Computed values

When a Sn-on-Al substitution (10-fold site) in orthorhombic LaAl (Cmcm) (1 in every 16 substituted) is calculated with rev-vdW-DF2, the density of states within about 0.4 eV of the Fermi level is 0.778 states/eV per atom.